Computed values

Task: estimate the r2SCAN meta-GGA result for tellurium trioxide (Pnna, No. 52).
Answer: average on-site force constant of Te 701 N/m and average on-site force constant of O 253 N/m

Q: What does r2SCAN meta-GGA give for Li8N2Se (I4_1md, No. 109)?
A: The average on-site force constant of Li is 75 N/m, the average on-site force constant of N is 154 N/m and the average on-site force constant of Se is 54 N/m.

Task: estimate the r2SCAN meta-GGA result for MgBeO2 (Pna2_1, No. 33).
Answer: average on-site force constant of Mg 229 N/m, average on-site force constant of Be 240 N/m and average on-site force constant of O 262 N/m

Task: estimate the r²SCAN+U result for MgFeScO4 (Imma, No. 74).
Answer: average on-site force constant of Mg 174 N/m, average on-site force constant of Fe 291 N/m, average on-site force constant of Sc 280 N/m and average on-site force constant of O 200 N/m

Q: What does r2SCAN meta-GGA give for AgCuSbO4 (Imma, No. 74)?
A: The average on-site force constant of Ag is 76 N/m, the average on-site force constant of Cu is 188 N/m, the average on-site force constant of Sb is 503 N/m and the average on-site force constant of O is 204 N/m.

Q: What does r²SCAN+U give for cobalt orthovanadate (Cmc2_1, No. 36)?
A: The average on-site force constant of Co is 167 N/m, the average on-site force constant of V is 722 N/m and the average on-site force constant of O is 227 N/m.

Q: What does r2SCAN meta-GGA give for CrFeP (Pnma)?
A: The average on-site force constant of Cr is 161 N/m, the average on-site force constant of Fe is 292 N/m and the average on-site force constant of P is 269 N/m.

Q: What does r2SCAN meta-GGA give for GeTa2O6 (Cc, No. 9)?
A: The average on-site force constant of Ge is 174 N/m, the average on-site force constant of Ta is 518 N/m and the average on-site force constant of O is 230 N/m.